Q: What does r²SCAN, harmonic give for U3Si in I4/mmm, tetragonal (element: U)?
A: The lowest Γ-point optical phonon frequency (r2SCAN, negative if imaginary) is 42 cm⁻¹, the highest Γ-point phonon frequency without LO-TO splitting (r2SCAN) is 298 cm⁻¹, the softest cell-doubling zone-boundary phonon in r2SCAN (imaginary frequencies given as negative) is 58 cm⁻¹, the largest imaginary phonon frequency (r2SCAN, given as negative, 0 if none) is 0 cm⁻¹, the highest phonon frequency calculated with r2SCAN is 298 cm⁻¹ and the ⟨ω_ph⟩ (r2SCAN) is 140 cm⁻¹.

Task: estimate the r²SCAN + spin-orbit coupling result for Li2ZnSe2 in P3m1, trigonal.
Answer: VB split-off energy 0.38 eV, spin splitting of the valence band 0.00 meV, conduction band spin-splitting energy 0.00 meV and spin-splitting coefficient α_CB 0.09 eV Å

Task: estimate the r²SCAN + spin-orbit coupling result for Fe2RhIr in P4/mmm.
Answer: MAE per unit volume 5.77 MJ/m³ and magnetic anisotropy ΔE 0.96 meV per magnetic atom

Task: estimate the HSE06 result for LiPbNpO5 in C2/c, monoclinic.
Answer: calculated minimum direct band gap 2.95 eV, calculated band gap with SOC 2.58 eV and calculated lowest direct energy gap with spin–orbit effects 2.58 eV

Task: estimate the r²SCAN+rVV10 result for Cs7Fe4Te8 in Cc.
Answer: cesium 5p occupation number per atom 6.0, cesium 5p band centre (filled states only, valence band top at zero) -8.79 eV, iron 3d occupation number per atom 6.5, iron 3d band centre (filled states only, valence band top at zero) -3.07 eV, tellurium 5s occupation number per atom 1.8 and tellurium 5s band centre (filled states only, valence band top at zero) -10.44 eV

As measured, ZnSiO3 (high-pressure P21/c clinopyroxene) has a bulk modulus of 68 GPa (high-pressure phase, K0 referred to zero pressure).
Q: What does r2SCAN give for ZnSiO3 in Ibam?
A: The B is 32.1 GPa.

Q: What does r2SCAN give for hexagonal UPt3?
A: The average interband dielectric loss factor ε″ over the 800–2500 nm band is 27.

Task: estimate the r2SCAN result for VCo4Ni2 in P1.
Answer: bulk resistivity times mean free path along the axis where the product is largest 18.7 ×10⁻¹⁶ Ω m² and current spin polarization 25 %